First-principles data

Within DFT (r2SCAN), Sc2TaAg (space group P4/mmm) is found to have a nearest neighbours (Sc–Ag) of 2.99 Å and a nearest neighbours (Sc–Ta) of 3.05 Å. Within DFT (r2SCAN), CoTa4S8 (space group P6_3/mmc) is found to have a nearest neighbours (Co–S) of 2.42 Å and a nearest neighbours (Ta–S) of 2.44 Å.